Calculated properties

[DFT (r2SCAN)] orthorhombic CoMnSi: cell volume (Z = 4) = 144.2 Å³, volume per atom = 12.02 Å³
[BEEF-vdW] CoTi2Se4 (C2/m) (remark: doubtful): cell volume = 266.8 Å³, number of formula units Z = 2, volume per atom = 19.06 Å³
[DFT (r2SCAN)] In₃Rh (P4₂/mnm): cell volume = 355.0 Å³, number of formula units Z = 4
[DFT (r2SCAN)] YBiO3 (Pnma): cell volume (20 atoms) = 301.2 Å³, volume per atom = 15.06 Å³
[DFT (LDA)] InAg₂TlCl₆ (R3̄): cell volume (hexagonal axes, 30 atoms) = 779.3 Å³, volume per atom = 25.98 Å³
[optB88-vdW] TiSeTe (P6̄m2): cell volume (Z = 2) = 151.7 Å³
[DFT (PBEsol)] Ni2GeSi (P21): cell volume = 95.29 Å³, number of formula units Z = 2, volume per atom = 11.91 Å³
[MACE-MPA-0 (machine-learned potential)] ordered Hf₀.₅Zr₀.₅GeO₄ (P4̄2m): cell volume = 131.3 Å³, number of atoms in the cell = 12
[r2SCAN+rVV10] Bi₇Rh₇V₆ (P1): cell volume = 404.2 Å³, number of atoms in the cell = 20
[DFT (r2SCAN)] Sc₄YN₅ (I4/m): cell volume (Z = 2) = 241.4 Å³
[PBE+D3(BJ)] WSTe (P63mc): cell volume = 122.4 Å³, number of atoms in the cell = 6
[DFT (r2SCAN)] PtW₃ (Pm3̄n): cell volume (Z = 2) = 126.0 Å³
[DFT (r2SCAN)] Na₃InF₆ (sodium hexafluoroindate) (R3̄): cell volume (hexagonal axes) = 421.2 Å³, number of atoms in the cell = 30
[DFT (r2SCAN)] Fe₂Mn₂O₅ (C2/m): cell volume = 393.1 Å³, number of atoms in the cell = 36, volume per atom = 10.92 Å³
[DFT (PBEsol)] MgSiO₃ (magnesium metasilicate) (R3̄c): cell volume (hexagonal axes) = 313.1 Å³, number of formula units Z = 6
[RPBE] TiSiO4 (Cmmm): cell volume = 115.6 Å³, number of formula units Z = 2, volume per atom = 9.633 Å³
[PET-MAD-S 1.6 (machine-learned potential)] CdCaPF (P4/nmm): cell volume = 148.2 Å³, number of atoms in the cell = 8
[r2SCAN+rVV10] AgCs (R3̄m): cell volume (hexagonal axes) = 602.8 Å³, number of formula units Z = 6, volume per atom = 50.23 Å³
[r2SCAN+rVV10] Ag3NbTe4 (P-43m): cell volume (Z = 1) = 254.9 Å³, volume per atom = 31.86 Å³
[r2SCAN+rVV10] Zr2BeN (Cmcm): cell volume (16 atoms) = 222.7 Å³
[HISS] Al₂In₃N₃Sb₂ (R3m): cell volume (hexagonal axes) = 577.9 Å³, number of formula units Z = 3
[DFT (r2SCAN)] W₄Ti₃C₇ (P6₃/mmc): cell volume = 283.9 Å³, number of atoms in the cell = 28, volume per atom = 10.14 Å³
[hybrid DFT (HSE06)] Mg₂SeS (Fmm2): cell volume = 979.0 Å³, number of formula units Z = 8, volume per atom = 30.59 Å³
[DFT (r2SCAN)] Cu₂Li₄SbAsS₈ (P1): cell volume (Z = 1) = 325.4 Å³